[r2SCAN with HSE06 band edges] AgMg2GaS4 in I-42m, no. 121, nitrogen substitutional on sulfur (remark: further charges may be stable): number of unpaired electrons (q = 0) = 1, number of unpaired electrons (q = -1) = 0.00
[r2SCAN with HSE06 band edges] SrAgP in P63/mmc, P vacancy: number of unpaired electrons (q = +1) = 0.00, number of unpaired electrons (q = 0) = 1
[r2SCAN with HSE06 band edges] BaMg3(CO3)4 in R32, no. 155, missing barium atom (remark: further charges may be stable): number of unpaired electrons (q = -1) = 1, number of unpaired electrons (q = -2) = 0.00
[r2SCAN with HSE06 band edges] Nb2O2(SO4)3 in Pna21, no. 33, carbon substitutional on oxygen, Wyckoff position 4a (0.21, 0.47, 0.04): number of unpaired electrons (q = +2) = 0.00, number of unpaired electrons (q = +1) = 1, number of unpaired electrons (q = 0) = 0.00, number of unpaired electrons (q = -1) = 1, number of unpaired electrons (q = -2) = 0.00